DFT results

Calculations on Pt2Cu3Au3 (P2/m) (P2/m atomic arrangement with 53% mixed pairs) with EAM (force field) yield an energy per atom referenced to the P2/m-ordered phase with 67% unlike pairs of 20.75 meV per atom.
With r2SCAN+rVV10, we obtain for TiZrGe (P4/nmm) (remark: doubtful: the average over energy may be far from the value at the Fermi level itself, and can even change the other way) a near-Fermi-level density of states (DOS, window half-width ≈ 0.2 eV) of 0.783 states/eV per atom.